Computed values

At the DFT (r2SCAN) level, SrLaCuRuO₆ (Pc, #7) shows a net moment of 0.00 μB/atom.
At the r2SCAN+D4 level, KRbAsOF₅ (Imm2, #44) shows a static permittivity of 5.1.